Calculated properties

- MgNiO(SO4) in #15: r²SCAN+U conventional cell volume 352.0 Å³, number of formula units Z 4, volume per atom 11.00 Å³
- Ca7Rh20B14 (calcium rhodium boride) in #69: r²SCAN conventional cell volume (Z = 4) 2158 Å³
- RbAl2Br8 (rubidium aluminum bromide) in #12: r²SCAN+rVV10 conventional cell volume (Z = 2) 744.3 Å³
- HgGeF6 in R-3: PBEsol+D3 conventional cell volume (hexagonal axes) 307.0 Å³, number of formula units Z 3
- scheelite-type PbWO4 in #88: PBEsol conventional cell volume 355.5 Å³, number of atoms in the cell 24
- Ti3AlN in C2/m: r²SCAN conventional cell volume (20 atoms) 278.8 Å³
- In5AlN6 (indium aluminum nitride) in #65: r²SCAN conventional cell volume 288.2 Å³, number of formula units Z 2
- Ga4PBiSb2 in Pmm2: r²SCAN conventional cell volume (Z = 1) 217.2 Å³
- Sr2ZrSnO6 in C2/m: LDA conventional cell volume 265.2 Å³, number of formula units Z 2
- TlGa3I4 (thallium gallium iodide) in #65: r²SCAN+rVV10 conventional cell volume (Z = 2) 580.8 Å³
- Mg4SeSTe2 in #6: PBEsol conventional cell volume 227.1 Å³, number of formula units Z 1
- V8Mn in I4/mmm: r²SCAN conventional cell volume (Z = 2) 232.7 Å³, volume per atom 12.93 Å³
- CoPtSi4 (cobalt platinum silicide) in #123: BEEF-vdW conventional cell volume (6 atoms) 86.84 Å³
- MgHg2STe2 in #8: PET-OMAD-S (machine-learned potential) conventional cell volume (Z = 2) 367.3 Å³, volume per atom 30.61 Å³
- rhombohedral GeSe: PBE conventional cell volume (hexagonal axes, 6 atoms) 143.6 Å³
- Zn2Cd4SeTe5 in P3m1: r²SCAN conventional cell volume 382.4 Å³, number of formula units Z 1, volume per atom 31.87 Å³
- CsPbClBr2 in #123: PET-OMAD-S (machine-learned potential) conventional cell volume 193.8 Å³, number of atoms in the cell 5, volume per atom 38.76 Å³
- Sr2NiH4 (strontium nickel hydride) in #12: r²SCAN conventional cell volume (28 atoms) 427.0 Å³
- Ti3AlC2 MAX phase: PBEsol, at 300 K with vibrations, on the crystal relaxed again in that conventional cell volume (Z = 2) 150.5 Å³, volume per atom 12.54 Å³
- ZrAuCu2Ni2 in Imm2: PBEsol conventional cell volume 158.2 Å³, number of formula units Z 2, volume per atom 13.18 Å³
- KOH in P21/c: r²SCAN conventional cell volume (Z = 4) 163.1 Å³
- CdZnSi2O6 in R3: PET-OMAD-S (machine-learned potential) conventional cell volume (hexagonal axes) 293.7 Å³, number of atoms in the cell 30
- K3AgCu2Cl8 (potassium silver copper chloride) in #12: r²SCAN+U+rVV10 conventional cell volume 736.1 Å³, number of atoms in the cell 28, volume per atom 26.29 Å³
- Heusler LiPd2Ga: r²SCAN conventional cell volume (Z = 4) 217.0 Å³, volume per atom 13.56 Å³